[r²SCAN] Ru2MnHf (P4/mmm): σ_abs/V for a small spherical nanoparticle in water at λ = 400–700 nm = 11 μm²/μm³, σ_abs/V for a small spherical nanoparticle in water at λ = 700–1350 nm = 5.4 μm²/μm³
[r²SCAN] Ni3C (R-3c) (remark: without LO-TO splitting): top zone-centre optical mode = 687 1/cm
[r²SCAN] In4NP2As (Pmm2): atomic volume = 23 Å^3/atom
[r²SCAN] Ta4YbNa3O12 (Pm): Drude plasma energy ħΩ_p = 2.55 eV, √⟨v_F²⟩ = 3.78 ×10⁵ m/s, ρλ = 29.0 ×10⁻¹⁶ Ω m², smallest principal plasma frequency = 2.45 eV, plasma frequency along the direction where it is highest = 2.61 eV, ρλ along the most favorable axis = 28.1 ×10⁻¹⁶ Ω m²
[r²SCAN+U] hexagonal MnYbO3 (P63cm): hole effective density of states (Nv) at 300 K = 6.7e+20 per cm³, spacing between the uppermost valence band and the next one of like spin = 0.00 eV, E_VBM − E_VBM(opposite spin) = 0.02 eV
[r²SCAN] Zr9Mo4S (P63/mmc): ρ × λ (worst axis) = 33.4 ×10⁻¹⁶ Ω m²
[r²SCAN] Sn4GaCs3 (Pmmn): average Cs Bader charge = 0.70 e, average Ga Bader charge = -0.28 e, average Sn Bader charge = -0.45 e
[r²SCAN+rVV10] YScO3(001) on Ta(110) (remark: an idealized interface; this method failed its lab check): inverse interfacial capacitance density in the optical limit = -1.0 m²/F, interface contribution to EOT (frozen ions) = -0.3 Å
[r²SCAN] ZnHf4C2S (P-6m2): interband contribution to ε_2 at 3 eV = 9.7, interband contribution to ε_2 at 5 eV = 7.0
[r²SCAN+rVV10] Ag2HgSnTe2Se2 (C2): computed minimum direct band gap = 0.12 eV, computed SOC-corrected band gap = 0.00 eV
[r²SCAN] Fe2NdGe2 (I4/mmm): T_C without 4f moments = 883 K, molecular-field ordering temperature without the contribution of the 4f moments = 1420 K, paramagnetic Curie temperature θ_p with 4f moments omitted = 1420 K, magnon bandwidth W = 592 meV
[r²SCAN] K2SrP2O6 (C2/m): NN P–O separation = 1.53 Å, NN Sr–O separation = 2.47 Å, NN K–O separation = 2.84 Å
[r²SCAN+U] PuRbBrCl3 (C2/m): atomic volume = 32 Å^3/atom
[r²SCAN+rVV10 with HSE06 band edges] RbHoO2(0001) with a hexagonal BN(0001) overlayer (remark: 4f levels left out): valence band offset of the film with respect to the substrate = -4.64 eV, conduction band offset of the film with respect to the substrate = -4.18 eV
[r²SCAN] SnZnTi4C2 (P-6m2): reflectivity at 450 nm = 41 %, reflectivity at 550 nm = 44 %, reflectivity at 633 nm = 51 %, reflectivity at 650 nm = 53 %
[rVV10] C10H6B2F4N4 (C2/m), at 4 GPa (remark: doubtful): directionally averaged hole effective mass (harmonic mean) = 4.236 mₑ
[r²SCAN+D3(BJ)] VTi3Te8 (R-3m), 2D sheet, 1 layer: cleavage energy E_cl = 0.4 J/m2
[r²SCAN] ZrHfCSe (P-6m2): EFG V_zz (Hf) = 6.60 ×10²¹ V/m², Hf-site field-gradient asymmetry parameter = 0.00, Hf quadrupolar coupling magnitude = 538 MHz, position of the highest-frequency peak in the hafnium NQR spectrum = 115 MHz, EFG V_zz (Zr) = 1.35 ×10²¹ V/m², Zr-site field-gradient asymmetry parameter = 0.00
[r²SCAN+U+rVV10] FeBAs2O6 (C2/c): monolayer electron affinity χ = 3.69 eV, geometric thickness of one layer (without vdW radii) = 5.18 Å, interlayer distance in the bulk crystal = 6.48 Å, shortest interatomic distance between layers = 3.20 Å
[r²SCAN] SnHfCuS4 (Imma): partial DOS of Cu 3d states at E_F per eV and Cu atom = 0.078, partial DOS of Hf 5d states at E_F per eV and Hf atom = 0.55, partial DOS of Sn 5s states at E_F per eV and Sn atom = 0.50, partial DOS of Sn 5p states at E_F per eV and Sn atom = 0.025, partial DOS of S 3p states at E_F per eV and S atom = 0.15
[PET-OMat-S+D3(BJ) (machine-learned potential)] C14H10Br4FeS9 (P-1), at 2 GPa (remark: without LO-TO splitting): top zone-centre optical mode = 3083 1/cm
[r²SCAN] Mg4RhAg (P4/mmm): minimum optical phonon frequency ω_min at the Γ point (imaginary modes negative) = 65.70 1/cm
[r²SCAN shifted to the HSE06 gap] ZrSrF6 (Cmme): long-wavelength refractive index = 1.53, ion-clamped dielectric constant = 2.34, index of refraction n for 589 nm light = 1.54, double refraction at long wavelengths = 0.020, birefringence value (Δn) at λ = 589 nm = 0.021, Abbe number V_d = 85
[r²SCAN+rVV10 with HSE06 band edges] CdAs2 (I4122), hydrogen interstitial, in the growth that favours it most: E_form at the VBM (q = +1) = 0.75 eV, E_form at the VBM (q = 0) = 1.68 eV, E_form at the VBM (q = -1) = 2.95 eV
[HSE] Cu3Er2RbSe5 (Cmcm) (remark: 4f levels left out): computed minimum direct band gap = 2.24 eV
[r²SCAN] GaZnON(010) slab (Pca21), outermost layer ZnO, subsurface GaN: γ_surf = 1.1 J/m2
[r²SCAN+rVV10] C4H6CdO2S4 (C2/c): CBM effective mass = 3.40 mₑ
[r²SCAN+rVV10] glassy Si26.7Ca9.9O63.4 (remark: a learned potential made the glass): electronic dielectric constant ε_el = 2.46, static dielectric constant = 6.34
[r²SCAN+U] Ni2BiYO6 (R3): √⟨u²⟩ per Cartesian component for Y at 0 K = 0.036 Å, √⟨u²⟩ per Cartesian component for Bi at 0 K = 0.026 Å, √⟨u²⟩ per Cartesian component for Ni at 0 K = 0.039 Å, √⟨u²⟩ per Cartesian component for O at 0 K = 0.055 Å
[r²SCAN] Pr2O5C (Cmcm): electron effective mass m_e* along the a direction = 0.74 mₑ, electron effective mass along the b axis = 0.78 mₑ, electron effective mass along the c axis = 2.7 mₑ
[r²SCAN+U+rVV10] Mn3Tl2Cl8 (C2/m), at 300 K: κ_L,a = 0.56 W/m·K, lattice thermal conductivity along [010] = 0.62 W/m·K, c-axis lattice thermal conductivity = 0.80 W/m·K
[MACE-MPA-0 (machine-learned potential)] RhNb3 (Pm-3n), +1% biaxial strain in the (111) plane (remark: without LO-TO splitting): top zone-centre optical mode = 244 1/cm